Computed values

Compound & Space group & System & Functional & Remark & Result & lab value \\
\hline
SiGe & - & Ga migration by the interstitial mechanism, ordered zinc-blende, charge +1 & r2SCAN & - & migration barrier in all three dimensions 1.42 eV & - \\
wolframite-type TaGaO4 & P2/c & vacancy-mediated gallium self-diffusion, ion charge: 3, path: the easiest & r²SCAN on a learned potential's paths & - & migration energy barrier 2.29 eV & - \\
TaLiO3 & R3c & vanadium interstitial migration, rhombohedral, net charge +5 & r2SCAN & The lowest form's or the saddle's largest moves, in the smaller cell and then in HSE06, add up to over 0.8 Å, so HSE06's value is less sure & energy barrier for three-dimensional migration 3.21 eV & - \\
ZnO & - & copper interstitial migration, wurtzite, singly positive & CCSD(T) embedded in RPA+ & this method missed its lab check & ΔEm for migration in the (0 0 1) plane 0.34 eV & - \\
InP & - & silver interstitial migration, zinc-blende, singly positive & r2SCAN & - & migration barrier in all three dimensions 0.44 eV & - \\
HfO2 & - & vanadium interstitial migration, monoclinic, doubly positive, unpaired electrons: 3 & HSE06 & this method missed its lab check & ΔEm ([1 0 1] direction) 2.62 eV & - \\
AlN & - & Na migration by the interstitial mechanism, wurtzite, charge +1 & RPA+ on r²SCAN's orbitals & r2SCAN's barrier changed by +0.40 eV from the smaller supercell to the larger, so it may not be converged in the cell's size; this method missed its lab check & ΔEm for migration in the (0 0 1) plane 1.58 eV & - \\
BAs & F-43m & vanadium interstitial migration, zinc-blende, singly positive, unpaired electrons: 2 & HSE06 & - & energy barrier for three-dimensional migration 2.48 eV & - \\
Ga2O3 & C2/m & Pd migration by the interstitial mechanism, β-phase, charge 0 & r2SCAN & - & barrier to migration in the [0 1 0] direction 0.46 eV; upper limit on E_mig for (2 0 -1) in-plane diffusion 1.98 eV; 3D migration energy Em (upper bound) 2.47 eV & - \\
Cu & Fm-3m & tungsten–vacancy pair moving on the copper sublattice, fcc & r2SCAN & - & energy barrier for three-dimensional migration 1.16 eV; highest saddle-point energy for solute jumps 1.16 eV; activation energy for diffusion (Ea) 2.31 eV; energy of vacancy formation 1.18 eV; binding energy of the solute-vacancy pair (positive when bound) 0.03 eV & Cu (Fm-3m): activation energy of diffusion 226 kJ/mol, or 2.34 eV (for W) \\
CaN6 & Fddd & vacancy-mediated calcium self-diffusion, ion charge: 2, path: the easiest & r²SCAN on a learned potential's paths & - & migration energy barrier 1.95 eV & - \\